r²SCAN predicts that Gd₂Co₇ (R-3m, rhombohedral) has a theoretical band gap Eg of 0.00 eV.

r²SCAN predicts that VPd₅Cu₂ (Pbam, orthorhombic) has a theoretical band gap Eg of 0.00 eV.